Compound  Symmetry  Case  Theory  Remark  Formation energy with Fermi level at valence band top (charge +1) [eV]  Formation energy with Fermi level at valence band top (charge 0) [eV]
In2S3  I41/amd  F on S's site, site 16h at 0 0.01 0.08, in the growth that favours it most  r2SCAN with HSE06 band edges  further charges may be stable  -1.44  0.41